We ran DFT (LDA) on CuPbSTe [R3m, rhombohedral] and found that its volume of the conventional unit cell (hexagonal axes, 12 atoms) is 283.6 Å³.